{"formula": "AgScOBr", "sg": "Pmmn", "xc": "r²SCAN+rVV10", "net magnetic moment [μB/formula unit]": 0.00}
{"formula": "Na₂ReNCl₄", "sg": "Imm2", "xc": "rev-vdW-DF2", "net magnetic moment per formula unit [μB]": 0.00}
{"formula": "CrNpO₄(OH)₂", "sg": "P1̄", "xc": "r²SCAN+U", "magnetic moment per formula unit [μB]": 3.0}
{"formula": "Ca₂OsBiO₆", "sg": "R3̄", "xc": "mBJ", "remark": "another spin order may be lower", "total spin moment per formula unit [μB]": 3.0}
{"formula": "FeCuC₅N₆O", "sg": "I4mm", "xc": "hybrid DFT (HSE06)", "remark": "other calculations of this phase find no net moment", "total spin moment per formula unit [μB]": 1.00}
{"formula": "Fe6PtNi", "sg": "P4/mmm", "xc": "WC", "remark": "another spin order may be lower", "net magnetic moment [μB per formula unit]": 17.17}
{"formula": "GeSi₂", "sg": "I4₁/amd", "xc": "DFT (r2SCAN)", "total spin moment per formula unit [μB]": 0.00}
{"formula": "CaFe₂S₄", "sg": "I4/m", "xc": "HSE03", "total spin moment [μB/formula unit]": 0.00}